Computed values

| Formula | Space group | experimental value | Theory | Remark | Result |
|---|---|---|---|---|---|
| CuLa3GeS7 | P6_3, no. 173 | - | HSE | - | electronic contribution to the dielectric constant 6.27; refractive index 2.50; double refraction 0.042; below-bandgap Fresnel reflectance 0.184; electronic contribution to the polarizability 41.9 Å³ per formula unit |
| OsSbTe | P2_1/c, no. 14 | - | r²SCAN | - | electronic contribution to the dielectric constant 17.5; ionic part of the relative permittivity 8.94; refractive index 4.19; double refraction 0.273; below-bandgap Fresnel reflectance 0.377; electronic contribution to the polarizability 13.6 Å³ per formula unit |
| SnRhNb half-Heusler | - | - | r²SCAN | - | electronic contribution to the dielectric constant 21.8; ionic part of the relative permittivity 9.69; refractive index 4.67; double refraction 0.000; below-bandgap Fresnel reflectance 0.419; electronic contribution to the polarizability 12.2 Å³ per formula unit |
| Bi2Ba3Te2S4 | R-3m, no. 166 | - | r2SCAN and r2SCAN+rVV10 | - | electronic contribution to the dielectric constant 8.63; ionic part of the relative permittivity 24.4; refractive index 2.94; double refraction 0.602; below-bandgap Fresnel reflectance 0.242; electronic contribution to the polarizability 60.9 Å³ per formula unit |
| MnC6N2H4Br2 | P2_1, no. 4 | - | r2SCAN+rVV10 and HSE06 | - | electronic contribution to the dielectric constant 3.08; ionic part of the relative permittivity 1.86; refractive index 1.75; double refraction 0.208; below-bandgap Fresnel reflectance 0.075; electronic contribution to the polarizability 21.4 Å³ per formula unit |
| Tb2Se3 | Pnma, no. 62 | - | HSE | - | electronic contribution to the dielectric constant 8.08; refractive index 2.84; double refraction 0.099; below-bandgap Fresnel reflectance 0.230; electronic contribution to the polarizability 20.7 Å³ per formula unit |
| Sr3ZnON2 | P4/mmm | - | HSE | - | electronic contribution to the dielectric constant 4.63; refractive index 2.15; double refraction 0.225; below-bandgap Fresnel reflectance 0.134; electronic contribution to the polarizability 16.8 Å³ per formula unit |
| Al2Mo3O12 | P21/c | - | LDA | - | electronic contribution to the dielectric constant 3.30 |
| Zn2TeO5 | C2/c, no. 15 | - | r²SCAN | - | electronic contribution to the dielectric constant 4.16; ionic part of the relative permittivity 10.7; refractive index 2.04; double refraction 0.052; below-bandgap Fresnel reflectance 0.117; electronic contribution to the polarizability 10.9 Å³ per formula unit |
| BaSrMn2O6 | P63/mmc | - | HSE | - | electronic contribution to the dielectric constant 5.41; refractive index 2.33; double refraction 0.276; below-bandgap Fresnel reflectance 0.159; electronic contribution to the polarizability 17.4 Å³ per formula unit |
| delta-GeS2 | I41/acd | GeS2 (amorphous): refractive index 2.1635 (at 532 nm) | HSE | - | electronic contribution to the dielectric constant 4.83; refractive index 2.20; double refraction 0.025; below-bandgap Fresnel reflectance 0.140; electronic contribution to the polarizability 9.62 Å³ per formula unit |
| calcite-type AlBO3 | R-3c, no. 167 | - | r²SCAN | - | electronic contribution to the dielectric constant 3.04; frequency of the lowest-lying optic mode at the zone centre 322 1/cm; highest zone-centre vibrational frequency including the LO shift 1452 1/cm |
| pyrochlore-type In2Pd2O7 | - | - | r²SCAN | - | electronic contribution to the dielectric constant 8.15; ionic part of the relative permittivity 7.21; refractive index 2.86; double refraction 0.000; below-bandgap Fresnel reflectance 0.232; electronic contribution to the polarizability 20.7 Å³ per formula unit |
| VGdO3 | P-1, no. 2 | - | r2SCAN+U and HSE06 | - | electronic contribution to the dielectric constant 4.45; ionic part of the relative permittivity 12.8; refractive index 2.11; double refraction 0.111; below-bandgap Fresnel reflectance 0.127; electronic contribution to the polarizability 8.02 Å³ per formula unit |
| NaMgSb | P4/nmm | - | HSE | - | electronic contribution to the dielectric constant 7.88; refractive index 2.81; double refraction 0.293; below-bandgap Fresnel reflectance 0.225; electronic contribution to the polarizability 13.5 Å³ per formula unit |
| K2NaInP2 | Ibam | - | r2SCAN and r2SCAN+rVV10 | - | electronic contribution to the dielectric constant 5.83; ionic part of the relative permittivity 5.36; refractive index 2.41; double refraction 0.367; below-bandgap Fresnel reflectance 0.172; electronic contribution to the polarizability 23.7 Å³ per formula unit |
| WNdN3 | Pna2_1, no. 33 | - | r2SCANh | - | electronic contribution to the dielectric constant 10.39; frequency of the lowest-lying optic mode at the zone centre 81 1/cm |
| SbF4 | P2_1/c, no. 14 | - | r2SCAN and r2SCAN+rVV10 | - | electronic contribution to the dielectric constant 2.42; ionic part of the relative permittivity 12.8; refractive index 1.56; double refraction 0.085; below-bandgap Fresnel reflectance 0.047; electronic contribution to the polarizability 5.79 Å³ per formula unit |
| AlFeZnO4 | Imma, no. 74 | - | HSE | - | electronic contribution to the dielectric constant 3.94; refractive index 1.99; double refraction 0.096; below-bandgap Fresnel reflectance 0.109; electronic contribution to the polarizability 8.35 Å³ per formula unit |
| glaserite-type Mo2NaK3O8 | P-3m1, no. 164 | - | r²SCAN | - | electronic contribution to the dielectric constant 2.65; refractive index 1.63; double refraction 0.031; below-bandgap Fresnel reflectance 0.057; electronic contribution to the polarizability 20.1 Å³ per formula unit; maximum polar-mode LO frequency ω_LO 955 1/cm |
| Pb3FeF9·H2O | P-1 | - | r2SCAN+U and HSE06 | - | electronic contribution to the dielectric constant 2.97; ionic part of the relative permittivity 24.3; refractive index 1.72; double refraction 0.019; below-bandgap Fresnel reflectance 0.071; electronic contribution to the polarizability 20.3 Å³ per formula unit |
| Ca3Mg2Cu2Sb4 | P-3m1 | - | r2SCAN and r2SCAN+rVV10 | - | electronic contribution to the dielectric constant 11.6; ionic part of the relative permittivity 6.46; refractive index 3.40; double refraction 0.186; below-bandgap Fresnel reflectance 0.297; electronic contribution to the polarizability 51.3 Å³ per formula unit |
| Sr5BaTe6 | C2/m, no. 12 | - | r2SCAN and r2SCAN+rVV10 | - | electronic contribution to the dielectric constant 5.38; ionic part of the relative permittivity 5.06; refractive index 2.32; double refraction 0.001; below-bandgap Fresnel reflectance 0.158; electronic contribution to the polarizability 64.7 Å³ per formula unit |
| Sr2Sc2O5 | C2/m | - | r²SCAN | - | electronic contribution to the dielectric constant 3.73; ionic part of the relative permittivity 9.65; refractive index 1.93; double refraction 0.063; below-bandgap Fresnel reflectance 0.101; electronic contribution to the polarizability 15.1 Å³ per formula unit |
| V2MnO6 | C2/c, no. 15 | - | HSE | - | electronic contribution to the dielectric constant 4.11; refractive index 2.03; double refraction 0.045; below-bandgap Fresnel reflectance 0.115; electronic contribution to the polarizability 15.4 Å³ per formula unit |
| CoGaCr4S8 | F-43m | - | r2SCAN and PBEsol+U | - | electronic contribution to the dielectric constant 12.6; ionic part of the relative permittivity 2.66; refractive index 3.55; double refraction 0.000; below-bandgap Fresnel reflectance 0.314; electronic contribution to the polarizability 46.6 Å³ per formula unit |
| SrLaAuTeSe2 | Cmcm | - | HSE | - | electronic contribution to the dielectric constant 6.97; refractive index 2.64; double refraction 0.204; below-bandgap Fresnel reflectance 0.203; electronic contribution to the polarizability 28.0 Å³ per formula unit |
| NiMg14CuO16 | P4/mmm, no. 123 | - | r2SCAN+U and HSE06 | - | electronic contribution to the dielectric constant 3.26; ionic part of the relative permittivity 6.79; refractive index 1.80; double refraction 0.042; below-bandgap Fresnel reflectance 0.082; electronic contribution to the polarizability 30.4 Å³ per formula unit |
| Na5VO5 | Pbcm | - | r²SCAN | - | electronic contribution to the dielectric constant 2.86; ionic part of the relative permittivity 4.21; refractive index 1.69; double refraction 0.021; below-bandgap Fresnel reflectance 0.066; electronic contribution to the polarizability 13.7 Å³ per formula unit |
| Gd7YO12 | I212121 | - | r2SCAN and HSE06 | - | electronic contribution to the dielectric constant 3.67; ionic part of the relative permittivity 10.4; refractive index 1.92; double refraction 0.000; below-bandgap Fresnel reflectance 0.099; electronic contribution to the polarizability 35.2 Å³ per formula unit |
| FeTlO3 | Pnma, no. 62 | - | r2SCAN+U and HSE06 | - | electronic contribution to the dielectric constant 6.56; ionic part of the relative permittivity 48.5; refractive index 2.56; double refraction 0.088; below-bandgap Fresnel reflectance 0.192; electronic contribution to the polarizability 8.87 Å³ per formula unit |
| Bi5LaO9 | Cm, no. 8 | - | r2SCAN and r2SCAN+rVV10 | has imaginary modes | electronic contribution to the dielectric constant 6.05; refractive index 2.46; double refraction 0.075; below-bandgap Fresnel reflectance 0.178; electronic contribution to the polarizability 36.9 Å³ per formula unit; maximum polar-mode LO frequency ω_LO 625 1/cm |